r²SCAN predicts that tetragonal N1 Sb2 Ti4 (I4/mmm) has a Bader partial charge averaged over Ti sites of 1.26 e, a Bader partial charge averaged over Sb sites of -1.55 e and a Bader partial charge averaged over N sites of -1.94 e.

r²SCAN predicts that rhombohedral Cu3 Fe1 (R3̄m) has a Bader partial charge averaged over Fe sites of 0.17 e and a Bader partial charge averaged over Cu sites of -0.06 e.